| Crystal | Symmetry | Functional | Result |
|---|---|---|---|
| AlIn5P6 | Cm | r²SCAN | unit-cell volume 594.1 Å³; number of atoms in the cell 24 |
| Cu2GeKSe4 | I-42m | r²SCAN+rVV10 | unit-cell volume 367.8 Å³; number of formula units Z 2 |
| RbSbSn | R3m | PBEsol+D3(BJ) | unit-cell volume (hexagonal axes) 322.3 Å³; number of formula units Z 3 |
| BiIn2LiS2 | I-4m2 | GGA-PBEsol | unit-cell volume (Z = 2) 319.3 Å³ |
| Mg2NiP2 | Immm | r²SCAN+rVV10 | unit-cell volume (Z = 2) 186.0 Å³ |
| AgHg2InS4 | I-42m | GGA-PBEsol | unit-cell volume 393.6 Å³; number of formula units Z 2; volume per atom 24.60 Å³ |
| CoCuFeS4Zn | P-4m2 | r²SCAN+rVV10 | unit-cell volume 142.3 Å³; number of atoms in the cell 8; volume per atom 17.79 Å³ |
| Al2Ga8Zn | P4/mmm | r²SCAN | unit-cell volume (11 atoms) 194.8 Å³; volume per atom 17.71 Å³ |
| MoWZr10 | P-1 | PET-OMat-S (machine-learned potential) | unit-cell volume 262.5 Å³; number of formula units Z 1 |
| CsK2Pt2RbTe4 | C2 | HSE | unit-cell volume 707.2 Å³; number of atoms in the cell 20 |
| Pb2TeBr2 | C2/m | optB88-vdW | unit-cell volume (10 atoms) 365.0 Å³ |
| GeNO2Sc | Imma | HSE | unit-cell volume (Z = 4) 199.2 Å³ |
| rock-salt lithium bromide | - | GGA-PBEsol | unit-cell volume 158.3 Å³; number of atoms in the cell 8 |
| TaAsSe | P4/nmm | MACE-MPA-0 (machine-learned potential) | unit-cell volume 108.9 Å³; number of atoms in the cell 6; volume per atom 18.15 Å³ |
| GaN2Sc | C2/m | PET-OMAD-S (machine-learned potential) | unit-cell volume 248.3 Å³; number of formula units Z 6; volume per atom 10.35 Å³ |
| NiGe | P6/mmm | r²SCAN | unit-cell volume 83.43 Å³; number of formula units Z 3 |